Formula	Symmetry	Functional	Remark	Result
LiBa5Au	P-6m2	r²SCAN	-	conventional cell volume 361.5 Å³; number of formula units Z 1
Sc4C3	I-43d	r²SCAN	-	conventional cell volume 373.8 Å³; number of formula units Z 4
AgAlS2	Pna21	r2SCAN+SOC	-	conventional cell volume (Z = 4) 340.8 Å³
Nb5N6	P6_3/mcm	r²SCAN	-	conventional cell volume (22 atoms) 244.6 Å³
MgCu2-type ScAl2	-	r²SCAN	-	conventional cell volume (24 atoms) 431.5 Å³
PF3	Ama2	rev-vdW-DF2	-	conventional cell volume 270.7 Å³; number of atoms in the cell 16; volume per atom 16.92 Å³
TiNbCr4	F-43m	r²SCAN	-	conventional cell volume (Z = 4) 323.7 Å³
IrSbTe	P2_13	r2SCAN+D4	-	conventional cell volume 265.2 Å³; number of atoms in the cell 12
Sr2CuInO3S	P4/nmm	r²SCAN	-	conventional cell volume 259.7 Å³; number of formula units Z 2; volume per atom 16.23 Å³
IrNi3Ag6Al2	P3m1	GGA-PBEsol	-	conventional cell volume (Z = 1) 173.9 Å³; volume per atom 14.49 Å³
Li2NiSi2	P-3m1	r²SCAN	-	conventional cell volume 71.55 Å³; number of atoms in the cell 5
EuGe2-type barium silicide	-	r²SCAN	-	conventional cell volume 76.49 Å³; number of formula units Z 1; volume per atom 25.50 Å³
SrGe2Cl6	C2/m	r2SCAN+rVV10	-	conventional cell volume (Z = 2) 480.4 Å³; volume per atom 26.69 Å³
rock-salt GeC	Fm-3m	PBE+D3(BJ)	-	conventional cell volume 81.89 Å³; number of formula units Z 4; volume per atom 10.24 Å³
PbHg2O4	Pbam	r²SCAN	-	conventional cell volume 203.8 Å³; number of formula units Z 2
MnBeTe2	Cm	GGA-PBEsol	not the ground state	conventional cell volume (Z = 6) 620.8 Å³
Ga2SiSe	Cm	GGA-PBEsol	-	conventional cell volume 187.1 Å³; number of atoms in the cell 8; volume per atom 23.39 Å³
ordered CsAgZn0.5Hg0.5Se2	C222	HSE	-	conventional cell volume (20 atoms) 575.8 Å³; volume per atom 28.79 Å³
Ba2CaSn3O9	Amm2	MACE-MPA-0 (machine-learned potential)	-	conventional cell volume 428.1 Å³; number of formula units Z 2; volume per atom 14.27 Å³
Hf8RhPd3	P4/mmm	r²SCAN	-	conventional cell volume 229.2 Å³; number of atoms in the cell 12
LuAsO3	R-3c	GGA-PBEsol	-	conventional cell volume (hexagonal axes, 30 atoms) 407.6 Å³
Sc4SnO8	C2/m	GGA-PBEsol	-	conventional cell volume (Z = 2) 326.7 Å³; volume per atom 12.57 Å³
SrNiF4	Cmcm	GGA-PBEsol	-	conventional cell volume (24 atoms) 324.3 Å³
europium	Im-3m	GGA-PBEsol	-	conventional cell volume (2 atoms) 76.10 Å³; volume per atom 38.05 Å³
Sr2ScBiO6	P2_1/c	HSE	-	conventional cell volume (20 atoms) 273.9 Å³
RbAu2AsS4	I222	r2SCAN+rVV10	-	conventional cell volume 419.2 Å³; number of formula units Z 2
Li6SbPTe8	Amm2	r²SCAN	-	conventional cell volume (Z = 2) 944.0 Å³
V5WRu4	P4/mmm	MACE-MPA-0 (machine-learned potential)	-	conventional cell volume 138.8 Å³; number of formula units Z 1
tantalum trioxide	Pm-3m	r²SCAN	-	conventional cell volume (4 atoms) 60.60 Å³
Ge5SiN8	I-4	GGA-PBEsol	-	conventional cell volume 308.1 Å³; number of formula units Z 2
LaSe2	Immm	r²SCAN	-	conventional cell volume (12 atoms) 357.1 Å³
NaLaTl2I6	R3	r²SCAN	-	conventional cell volume (hexagonal axes) 1373 Å³; number of atoms in the cell 30